Calculated properties

At the r2SCAN level, intermetallic YAg2Zn3 (P6/mmm) shows an average partial charge on yttrium by Bader partitioning of 1.71 e, an average partial charge on silver by Bader partitioning of -0.67 e and an average partial charge on zinc by Bader partitioning of -0.12 e.
According to r2SCAN, CuPO4 (Pnma) has an average partial charge on copper by Bader partitioning of 1.44 e, an average partial charge on phosphorus by Bader partitioning of 3.87 e and an average partial charge on oxygen by Bader partitioning of -1.33 e.